- LiAlSe2 in I-42d: r²SCANh unit cell volume (Z = 4) 371.4 Å³
- LiYSeTe in R3m: DFT (PBEsol) unit cell volume (hexagonal axes) 297.4 Å³, number of formula units Z 3, volume per atom 24.79 Å³
- AlSi4C4N in Pmn21: DFT (r2SCAN) unit cell volume 207.2 Å³, number of atoms in the cell 20
- KP3O8 in Pnma: DFT (r2SCAN) unit cell volume (48 atoms) 738.2 Å³
- BeCdHgTe3 in Cm: DFT (r2SCAN) unit cell volume 366.5 Å³, number of formula units Z 2, volume per atom 30.54 Å³
- IrRh3 in Pm-3m: PET-MAD-S 1.6 (machine-learned potential) unit cell volume (4 atoms) 55.35 Å³, volume per atom 13.84 Å³
- CaMgCoSnS4 in P21/m: DFT (r2SCAN) unit cell volume (Z = 4) 696.0 Å³, volume per atom 21.75 Å³
- Mg2PtSi in P63/mmc: DFT (r2SCAN) unit cell volume (Z = 2) 134.3 Å³
- In3Se2S in Cm: PBE+D3(BJ) unit cell volume 679.1 Å³, number of atoms in the cell 24
- Ruddlesden-Popper K3Zn2F7: DFT (PBEsol) unit cell volume (24 atoms) 346.9 Å³
- COS in R3m: LDA+SOC unit cell volume (hexagonal axes, Z = 3) 160.4 Å³
- CsFeRuAs2 in P4/nmm: DFT (PBE) unit cell volume 242.9 Å³, number of formula units Z 2, volume per atom 24.29 Å³
- IrBi2 in P21/c: DFT (PBEsol) (remark: doubtful) unit cell volume (Z = 4) 293.6 Å³, volume per atom 24.46 Å³
- Co2Te3 in R-3: DFT (PBE) unit cell volume (hexagonal axes, 30 atoms) 624.8 Å³
- KNa2MgP in P4/nmm: r²SCAN+rVV10 unit cell volume 298.1 Å³, number of atoms in the cell 10, volume per atom 29.81 Å³
- La2CBr in R-3m: r²SCAN+rVV10 unit cell volume (hexagonal axes, Z = 3) 296.2 Å³
- Na4CaPd15 in P4/mmm: DFT (r2SCAN) unit cell volume 318.0 Å³, number of formula units Z 1
- AgNbWO6 in P-421m: DFT (PBEsol) unit cell volume 228.6 Å³, number of atoms in the cell 18
- TmCo4B in P6/mmm: DFT (r2SCAN) unit cell volume 144.2 Å³, number of formula units Z 2
- InAlPAs in Pmm2: PET-OMAD-S (machine-learned potential) unit cell volume 96.12 Å³, number of formula units Z 1
- chalcopyrite MgSnAs2: r²SCAN+D3(BJ) unit cell volume (Z = 4) 434.7 Å³
- InCuHfSe3 in P21/m: DFT (PBEsol) unit cell volume (Z = 2) 276.9 Å³
- Cd2STe in P-4m2: DFT (PBE) unit cell volume 123.9 Å³, number of formula units Z 1
- SrSbF in P21/m: vdW-DF-cx unit cell volume 149.8 Å³, number of formula units Z 2
- SiO2 in Ibam: Tersoff (force field) unit cell volume (36 atoms) 517.8 Å³
- TiTaPtAl3 in Amm2: MACE-MPA-0 (machine-learned potential) unit cell volume 188.5 Å³, number of atoms in the cell 12
- CaSrICl3 in R3m: revTPSS (remark: doubtful: it relaxed to a cell whose proportions differ from the given one's by over 8%) unit cell volume (hexagonal axes) 607.0 Å³, number of formula units Z 3
- B2 ZnTi in Pm-3m: DFT (r2SCAN) unit cell volume (Z = 1) 30.47 Å³, volume per atom 15.23 Å³
- Ca5Pt2Cd in I4/mcm: DFT (r2SCAN) unit cell volume 894.7 Å³, number of atoms in the cell 32
- In3Al3P5Bi in P3m1: DFT (PBEsol) unit cell volume (Z = 1) 291.8 Å³
- Pb2ZrSnO6 in R3: MACE-MPA-0 (machine-learned potential) unit cell volume (hexagonal axes, 30 atoms) 436.5 Å³, volume per atom 14.55 Å³
- Au6BBi2 in Fm-3m: LAK unit cell volume 748.5 Å³, number of atoms in the cell 36